r2SCAN+rVV10 predicts that HfSi2(001) grown on Ru7B3(10-10) has a work of separation (WoS) of 4.61 J m-2, a minimum interfacial distance of 2.13 Å and a work function of HfSi2 minus that of Ru7B3 of -0.52 eV. r2SCAN predicts that the 99Ru Mössbauer effect in trigonal KLiRuF6 (space group P312) has a δ_IS (Ru, rel. to Ru metal) of -0.33 mm/s, a Ru quadrupole coupling constant of -1.96 mm/s, a V_zz at the Ru nucleus of -25.3 ×10²¹ V/m² and a η_Q(Ru) of 0.00. r2SCAN predicts that Mg-site B paired with O-site F (B_Mg–F_O) in cubic MgO (space group Fm-3m) (remark: B_Mg–F_O can rearrange into a lower defect) has an E_b (positive means attraction) for B_Mg^{+} + F_O^{+} -> (B_Mg–F_O)^{2+} of 0.36 eV, an E_b (positive means attraction) for B_Mg^{0} + F_O^{+} -> (B_Mg–F_O)^{+} of 0.86 eV and an E_b (positive means attraction) for B_Mg^{-} + F_O^{+} -> (B_Mg–F_O)^{0} of 1.46 eV. r2SCAN predicts that monoclinic Ag2Po (space group P21/c) has a V_zz at the Po nucleus of 17.9 ×10²¹ V/m² and a η_Q(Po) of 0.53. r2SCAN predicts that orthorhombic Y3Ni4Ge4 (space group Immm) has an average volume per atom of 16.7 Å3/atom. r2SCAN+rVV10 with HSE06 band edges predicts that a Mg self-interstitial (Mg_i) in tetragonal ordered Mg0.5Zn0.5Te (space group P-4m2) (at the defect's most favorable μ limit) has an E_form at the VBM (q = +2) of -0.85 eV. r2SCAN predicts that tetragonal Rh2TiSn (space group I4/mmm) has a Fermi-level density of states g(E_F) in the presence of SOC of 0.36 per eV per atom. HSE06 gives P hopping between interstitial positions in rutile SnO2 (space group P42/mnm) (triply positive) (remark: At the lowest form or the saddle a carrier is only weakly bound, and spreads over much of the supercell) an energy barrier for migration along [0 0 1] of 1.85 eV. r2SCAN+rVV10 with HSE06 band edges gives a MgS(100)/cubic ZrO2(111) junction a valence-band edge of MgS above that of ZrO2 of 1.79 eV and a conduction-band edge of MgS above that of ZrO2 of 0.63 eV. PET-OMat-S (machine-learned potential) gives V2Mn2C3 (space group C2/m) an average volume per atom of 9.8 Å3/atom. r2SCAN gives trigonal ordered Cs0.5K1.5AuH3 (space group P-3m1) a conduction-band effective mass of 0.81 m0. r2SCAN predicts that rhombohedral Th2Fe17 (space group R-3m) has a modulus of rigidity of 57 GPa and an elastic modulus of 149 GPa. r2SCAN gives CsCaAs (space group P4/nmm) a calculated lowest direct band-gap energy E_dir of 2.175 eV. r2SCAN+rVV10 predicts that Gd2BiO2(101) grown on Ta2N(10-10) has a work of separation (WoS) of 2.38 J m-2, a minimum interfacial distance of 2.09 Å and a work function of Gd2BiO2 minus that of Ta2N of -0.59 eV. r2SCAN predicts that Zn2SeS (space group P-4m2) has a crystallographic density D_x of 4.76 g/cm³, an energy relative to competing phases of 10 meV atom⁻¹ and a cohesive energy of the solid of 3.01 eV per atom. HSE06 gives hole-type charge carriers in rhombohedral KPrTe2 (space group R-3m) a S (300 K, doping 1e+18 cm⁻³) of 496 μV K⁻¹, a S (300 K, doping 1e+19 cm⁻³) of 301 μV K⁻¹, a S (300 K, doping 1e+20 cm⁻³) of 130 μV K⁻¹ and a S (300 K, doping 1e+21 cm⁻³) of 35 μV K⁻¹.